Calculated properties

formula, space group, functional, unit cell volume (24 atoms) [Å³]
NaBH4, "Cmcm, no. 63", PBEsol, 229.9